Simulation summary

## LaCu3Fe4O12 (space group Im-3), at 300 K
r²SCAN+U results
isotopically pure lattice thermal conductivity: 14 W/m·K
ρc_v: 3.12 MJ/(m³ K)
heat-capacity-weighted mean anharmonic linewidth relative to frequency (%): 1.3
percentage ratio of third-order to harmonic forces under classical thermal sampling: 14